Computed values

r²SCAN gives monoclinic TaOBr₃ [C2/m] a density of 5.23 g/cm³, an energy above competing phases of -13 meV/atom and a cohesive energy of 4.62 eV/atom.
r²SCAN+rVV10 predicts that rhombohedral ordered KI₀.₅Cl₀.₅ [R3̄m] has a distance to the next valence band of 0.00 eV.
r²SCAN predicts that tetragonal Hf₃Rh₂Pd [P4/mmm] has an elastic constant (C11) of 190 GPa, an elastic constant (C12) of 184 GPa, an elastic constant (C13) of 161 GPa, an elastic constant (C33) of 223 GPa, an elastic constant (C44) of 52.0 GPa and an elastic constant (C66) of 50.9 GPa.
r²SCAN+rVV10 gives amorphous Zn₀.₆In₀.₃W₀.₁O₁.₃₅ (remark: a learned potential made the glass) a harmonic heat capacity (100 K) of 0.195 J/(g K), a harmonic heat capacity (150 K) of 0.275 J/(g K), a harmonic heat capacity (200 K) of 0.334 J/(g K), a harmonic heat capacity (250 K) of 0.377 J/(g K), a harmonic heat capacity (300 K) of 0.408 J/(g K) and a harmonic heat capacity (400 K) of 0.447 J/(g K).
r²SCAN+rVV10 predicts that Fr2KGdAt6 [Fm-3m] has an effective density of valence states at 300 K of 2.7e+20 per cm³, a distance to the next valence band of its spin of 0.00 eV and a distance to the valence top of the other spin of 0.01 eV.
r²SCAN+rVV10 gives tetragonal Tl₅Te₃ [I4/mcm] an interband ε2 (0.5 eV) of 12, an interband ε2 (0.75 eV) of 9.1, an interband ε2 (1 eV) of 11, an interband ε2 (1.25 eV) of 13, an interband ε2 (1.5 eV) of 8.3 and an interband ε2 (2 eV) of 17.
HSE06 + spin-orbit coupling gives AlSb/In0.25Al0.75As0.25Sb0.75 on In0.25Al0.75As0.25Sb0.75(001) an electron barrier from the first layer into the second of -0.0588 eV, a hole barrier from the first layer into the second of -0.000746 eV, a calculated first layer's gap of 1.50 eV and a calculated second layer's gap of 1.44 eV.
r²SCAN predicts that monoclinic Pd₆AuIn₂ [C2/m] has an electrons per atom (filled shells, Pd 4d) of 9.4, a band centre from the Fermi level (filled shells, Pd 4d) of -2.60 eV, an electrons per atom (filled shells, Au 5d) of 9.7, a band centre from the Fermi level (filled shells, Au 5d) of -4.44 eV, an electrons per atom (filled shells, In 5s) of 1.1 and a band centre from the Fermi level (filled shells, In 5s) of -6.30 eV.
HSE gives CsCd(SCN)3 [P21/c] a calculated least direct gap of 4.20 eV and a calculated band gap with spin-orbit coupling of 4.20 eV.
r²SCAN+U gives orthorhombic RbCuPdF₅ [Pnma] an electrons per atom (filled shells, Rb 4p) of 6.0, a band centre from the valence band top (filled shells, Rb 4p) of -9.57 eV, an electrons per atom (filled shells, Cu 3d) of 9.1, a band centre from the valence band top (filled shells, Cu 3d) of -4.39 eV, an electrons per atom (filled shells, Pd 4d) of 8.4 and a band centre from the valence band top (filled shells, Pd 4d) of -1.81 eV.
r²SCAN gives the 119Sn Mössbauer spectrum of Ti2Rh9Sn [P4/mmm] an isomer shift against CaSnO3 or SnO2 (Sn) of 1.50 mm/s, a quadrupole splitting (Sn) of -0.25 mm/s, a field gradient Vzz (Sn) of 2.98 ×10²¹ V/m² and a field gradient's asymmetry (Sn) of 0.00.
r²SCAN predicts that orthorhombic SrCuScSe₂S [Cmcm] has an elastic constant (C11) of 134 GPa, an elastic constant (C12) of 36.5 GPa, an elastic constant (C13) of 30.1 GPa, an elastic constant (C22) of 98.3 GPa, an elastic constant (C23) of 37.8 GPa and an elastic constant (C33) of 126 GPa.